First-principles data

Task: estimate the r2SCAN+rVV10 result for Fm-3m cadmium oxide (100) on top of P4mm barium titanate (110).
Answer: work of interfacial separation 1.13 J m⁻², shortest interfacial contact distance 1.84 angstrom and interfacial dipole shift -1.08 eV

Task: estimate the r2SCAN+rVV10 result for Au(111) on TaB(111) (CrB structure).
Answer: work of separation (WoS) 2.80 J m⁻², equilibrium contact angle 0 ° and interlayer distance at the interface 2.19 angstrom

Q: What does r2SCAN+rVV10 give for P6_3/mmc Ti2GaN (0001) on top of P-3m1 lanthanum oxysulfide (0001) (remark: this method failed a lab check: work of separation)?
A: The work of interfacial separation is 2.24 J m⁻².

Q: What does r2SCAN+rVV10 give for P6_3/mmc indium monoselenide (0001) on top of Fm-3m lead sulfide (111)?
A: The work of interfacial separation is 0.27 J m⁻², the shortest interfacial contact distance is 3.51 angstrom and the interfacial dipole shift is 0.56 eV.

Task: estimate the r2SCAN+rVV10 result for R-3m Bi2GeTe4 (0001) on top of Cmcm aluminum titanate (011).
Answer: work of interfacial separation 0.234 J m⁻², shortest interfacial contact distance 3.15 angstrom and interfacial dipole shift -0.195 eV

Q: What does r2SCAN+rVV10 give for Fm-3m Mg2Sn(110) on F-43m BP(110)?
A: The work of interfacial separation is 1.31 J m⁻², the shortest interfacial contact distance is 2.41 angstrom and the interfacial dipole shift is -1.06 eV.

Q: What does r2SCAN+rVV10 give for P-31m ditantalum nitride (11-2-1) on top of P4_2/mnm manganese dioxide (100) (remark: this method failed a lab check: work of separation)?
A: The work of interfacial separation is 4.55 J m⁻².

Task: estimate the r2SCAN+rVV10 result for Fm-3m silver (111) on top of R-3m PdCoO2 (0001).
Answer: work of interfacial separation 3.56 J m⁻², shortest interfacial contact distance 2.79 angstrom and contact potential across the interface 0.0697 eV